Calculated properties

When elemental silicon-II is calculated with SCC-DFTB (tight binding), the volume of the unit cell (4 atoms) is 66.30 Å³.